With r2SCAN, we obtain for La2Pt6SiB (I4mm) an E_hull of 20 meV atom⁻¹, a cohesive energy Ec of 6.34 eV atom⁻¹, a DOS at the Fermi level of 0.45 per eV per atom, a Sommerfeld constant without mass enhancement of 10.6 mJ/(mol K²), a theoretical density of 13.83 g/cm³ and an E_form (SOC) of -1.020 eV atom⁻¹.

Calculations on Y3Fe7B2 (P63/mmc) with r2SCAN yield an E_hull of 51 meV atom⁻¹, a cohesive energy Ec of 4.91 eV atom⁻¹, a DOS at the Fermi level of 0.42 per eV per atom, a Sommerfeld constant without mass enhancement of 11.8 mJ/(mol K²) and a theoretical density of 6.67 g/cm³.

With r2SCAN, we obtain for Ni12RhGa3 (P4/mmm) an E_hull of 32 meV atom⁻¹, a cohesive energy Ec of 4.56 eV atom⁻¹, a DOS at the Fermi level of 0.72 per eV per atom, a Sommerfeld constant without mass enhancement of 27.4 mJ/(mol K²) and a theoretical density of 9.42 g/cm³.

Calculations on Y3Sc (Pmmn) with r2SCAN yield an E_hull of 24 meV atom⁻¹, a cohesive energy Ec of 4.07 eV atom⁻¹, a DOS at the Fermi level of 0.87 per eV per atom, a Sommerfeld constant without mass enhancement of 8.24 mJ/(mol K²) and a theoretical density of 4.11 g/cm³.

Calculations on Ti4AsN2S (P-6m2) with r2SCAN yield an E_hull of 48 meV atom⁻¹, a cohesive energy Ec of 5.87 eV atom⁻¹, a DOS at the Fermi level of 0.35 per eV per atom, a Sommerfeld constant without mass enhancement of 6.56 mJ/(mol K²) and a theoretical density of 5.43 g/cm³.

Calculations on V3CrNi12 (P4/mmm) with r2SCAN yield an E_hull of 40 meV atom⁻¹, a cohesive energy Ec of 4.71 eV atom⁻¹, a DOS at the Fermi level of 0.77 per eV per atom, a Sommerfeld constant without mass enhancement of 29.0 mJ/(mol K²) and a theoretical density of 8.59 g/cm³.

With r2SCAN, we obtain for Sc3RuGaAl2Ge2 (Amm2) an E_hull of 14 meV atom⁻¹, a cohesive energy Ec of 4.84 eV atom⁻¹, a DOS at the Fermi level of 0.23 per eV per atom, a Sommerfeld constant without mass enhancement of 4.95 mJ/(mol K²) and a theoretical density of 5.36 g/cm³.

With r2SCAN, we obtain for TaCoAs (Pnma) an E_hull of 64 meV atom⁻¹, a cohesive energy Ec of 5.56 eV atom⁻¹, a DOS at the Fermi level of 0.40 per eV per atom, a Sommerfeld constant without mass enhancement of 2.82 mJ/(mol K²), a theoretical density of 12.64 g/cm³ and an E_form (SOC) of -0.372 eV atom⁻¹.

With r2SCAN, we obtain for TaRe3Be8 (P3m1) an E_hull of 3 meV atom⁻¹, a cohesive energy Ec of 5.52 eV atom⁻¹, a DOS at the Fermi level of 0.22 per eV per atom, a Sommerfeld constant without mass enhancement of 6.4 mJ/(mol K²), a theoretical density of 11.12 g/cm³ and an E_form (SOC) of -0.428 eV atom⁻¹.

With r2SCAN, we obtain for ErPtAs (P6_3/mmc) (remark: 4f levels left out) an E_hull of 14 meV atom⁻¹, a DOS at the Fermi level of 0.21 per eV per atom, a Sommerfeld constant without mass enhancement of 1.47 mJ/(mol K²), a theoretical density of 12.34 g/cm³ and an E_form (SOC) of -1.344 eV atom⁻¹.

With r2SCAN, we obtain for Y3ScZn (Cmcm) an E_hull of 59 meV atom⁻¹, a cohesive energy Ec of 3.68 eV atom⁻¹, a DOS at the Fermi level of 0.96 per eV per atom, a Sommerfeld constant without mass enhancement of 11.35 mJ/(mol K²) and a theoretical density of 4.61 g/cm³.

Calculations on CrRhAl2 (Fm-3m) with r2SCAN yield an E_hull of 26 meV atom⁻¹, a cohesive energy Ec of 4.70 eV atom⁻¹, a DOS at the Fermi level of 0.32 per eV per atom, a Sommerfeld constant without mass enhancement of 3.00 mJ/(mol K²) and a theoretical density of 6.33 g/cm³.

Calculations on Cu2GeF6 (P4_2/mnm) with r2SCAN yield an E_hull of 151 meV atom⁻¹, a cohesive energy Ec of 3.81 eV atom⁻¹, a DOS at the Fermi level of 0.07 per eV per atom, a Sommerfeld constant without mass enhancement of 1.44 mJ/(mol K²) and a theoretical density of 4.66 g/cm³.

With r2SCAN, we obtain for Nb3Pd (Cmmm) an E_hull of 16 meV atom⁻¹, a cohesive energy Ec of 6.02 eV atom⁻¹, a DOS at the Fermi level of 0.80 per eV per atom, a Sommerfeld constant without mass enhancement of 7.52 mJ/(mol K²) and a theoretical density of 9.35 g/cm³.

Calculations on TaCo2Rh (P4/mmm) with r2SCAN yield an E_hull of 27 meV atom⁻¹, a cohesive energy Ec of 5.97 eV atom⁻¹, a DOS at the Fermi level of 0.68 per eV per atom, a Sommerfeld constant without mass enhancement of 6.40 mJ/(mol K²), a theoretical density of 12.87 g/cm³ and an E_form (SOC) of -0.266 eV atom⁻¹.

Calculations on RhPd14In (Amm2) with r2SCAN yield an E_hull of 43 meV atom⁻¹, a cohesive energy Ec of 4.16 eV atom⁻¹, a DOS at the Fermi level of 1.13 per eV per atom, a Sommerfeld constant without mass enhancement of 42.6 mJ/(mol K²) and a theoretical density of 11.68 g/cm³.

With r2SCAN, we obtain for Mg4AgAu15 (P4/mmm) an E_hull of 14 meV atom⁻¹, a cohesive energy Ec of 3.38 eV atom⁻¹, a DOS at the Fermi level of 0.27 per eV per atom, a Sommerfeld constant without mass enhancement of 12.8 mJ/(mol K²), a theoretical density of 15.15 g/cm³ and an E_form (SOC) of -0.332 eV atom⁻¹.

With r2SCAN, we obtain for V4CrRu5 (P4/mmm) an E_hull of 37 meV atom⁻¹, a cohesive energy Ec of 5.61 eV atom⁻¹, a DOS at the Fermi level of 0.82 per eV per atom, a Sommerfeld constant without mass enhancement of 19.4 mJ/(mol K²) and a theoretical density of 9.32 g/cm³.

Calculations on Sc3ZrZn2 (P4/mmm) with r2SCAN yield an E_hull of 31 meV atom⁻¹, a cohesive energy Ec of 3.71 eV atom⁻¹, a DOS at the Fermi level of 0.95 per eV per atom, a Sommerfeld constant without mass enhancement of 13.38 mJ/(mol K²) and a theoretical density of 4.85 g/cm³.

Calculations on Ti5Co6Pd (Cmmm) with r2SCAN yield an E_hull of 54 meV atom⁻¹, a cohesive energy Ec of 4.99 eV atom⁻¹, a DOS at the Fermi level of 0.52 per eV per atom, a Sommerfeld constant without mass enhancement of 14.6 mJ/(mol K²) and a theoretical density of 7.38 g/cm³.

Calculations on Ni2IrSb (P4/mmm) with r2SCAN yield an E_hull of 112 meV atom⁻¹, a cohesive energy Ec of 4.80 eV atom⁻¹, a DOS at the Fermi level of 0.49 per eV per atom, a Sommerfeld constant without mass enhancement of 4.60 mJ/(mol K²), a theoretical density of 13.13 g/cm³ and an E_form (SOC) of -0.047 eV atom⁻¹.

Calculations on V2W4Mo3 (P-3m1) with r2SCAN yield an E_hull of 17 meV atom⁻¹, a cohesive energy Ec of 6.54 eV atom⁻¹, a DOS at the Fermi level of 0.44 per eV per atom, a Sommerfeld constant without mass enhancement of 9.27 mJ/(mol K²), a theoretical density of 13.68 g/cm³ and an E_form (SOC) of -0.073 eV atom⁻¹.

Calculations on SrRh2Cu (R3m) with r2SCAN yield an E_hull of 57 meV atom⁻¹, a cohesive energy Ec of 4.30 eV atom⁻¹, a DOS at the Fermi level of 0.74 per eV per atom, a Sommerfeld constant without mass enhancement of 7.00 mJ/(mol K²) and a theoretical density of 7.03 g/cm³.

With r2SCAN, we obtain for La3AuAl3 (C2/m) an E_hull of 60 meV atom⁻¹, a cohesive energy Ec of 4.28 eV atom⁻¹, a DOS at the Fermi level of 0.69 per eV per atom, a Sommerfeld constant without mass enhancement of 11.48 mJ/(mol K²), a theoretical density of 6.12 g/cm³ and an E_form (SOC) of -0.576 eV atom⁻¹.

Calculations on Mg14NiSn (Amm2) with r2SCAN yield an E_hull of 83 meV atom⁻¹, a cohesive energy Ec of 1.98 eV atom⁻¹, a DOS at the Fermi level of 0.35 per eV per atom, a Sommerfeld constant without mass enhancement of 13.4 mJ/(mol K²), a theoretical density of 2.53 g/cm³ and an E_form (SOC) of 0.011 eV atom⁻¹.

With r2SCAN, we obtain for La2ScIr4Ga3 (P-4m2) an E_hull of 27 meV atom⁻¹, a cohesive energy Ec of 5.75 eV atom⁻¹, a DOS at the Fermi level of 0.55 per eV per atom, a Sommerfeld constant without mass enhancement of 13.0 mJ/(mol K²), a theoretical density of 11.06 g/cm³ and an E_form (SOC) of -0.849 eV atom⁻¹.

With r2SCAN, we obtain for Zr2PtSi2 (Immm) an E_hull of 34 meV atom⁻¹, a cohesive energy Ec of 6.38 eV atom⁻¹, a DOS at the Fermi level of 0.48 per eV per atom, a Sommerfeld constant without mass enhancement of 5.65 mJ/(mol K²), a theoretical density of 8.51 g/cm³ and an E_form (SOC) of -1.096 eV atom⁻¹.

With r2SCAN, we obtain for Ce3Ir2Cu2Si4 (Immm) an E_hull of 0.0 meV atom⁻¹, a cohesive energy Ec of 5.66 eV atom⁻¹, a DOS at the Fermi level of 0.74 per eV per atom, a Sommerfeld constant without mass enhancement of 19.2 mJ/(mol K²), a theoretical density of 8.48 g/cm³ and an E_form (SOC) of -0.869 eV atom⁻¹.

Calculations on LiZr4S8 (F-43m) with r2SCAN yield an E_hull of 0.0 meV atom⁻¹, a cohesive energy Ec of 5.50 eV atom⁻¹, a DOS at the Fermi level of 0.28 per eV per atom, a Sommerfeld constant without mass enhancement of 8.6 mJ/(mol K²) and a theoretical density of 3.55 g/cm³.

With r2SCAN, we obtain for Sc3Cu2Ga4 (C2/m) an E_hull of 17 meV atom⁻¹, a cohesive energy Ec of 4.06 eV atom⁻¹, a DOS at the Fermi level of 0.46 per eV per atom, a Sommerfeld constant without mass enhancement of 9.90 mJ/(mol K²) and a theoretical density of 5.92 g/cm³.

With r2SCAN, we obtain for Ba8RhPt2Zn (P2/m) an E_hull of 71 meV atom⁻¹, a cohesive energy Ec of 3.31 eV atom⁻¹, a DOS at the Fermi level of 0.53 per eV per atom, a Sommerfeld constant without mass enhancement of 14.9 mJ/(mol K²), a theoretical density of 5.09 g/cm³ and an E_form (SOC) of -0.407 eV atom⁻¹.

Calculations on Zr4CuAg (P4/mmm) with r2SCAN yield an E_hull of 0.0 meV atom⁻¹, a cohesive energy Ec of 5.03 eV atom⁻¹, a DOS at the Fermi level of 0.55 per eV per atom, a Sommerfeld constant without mass enhancement of 7.80 mJ/(mol K²) and a theoretical density of 7.31 g/cm³.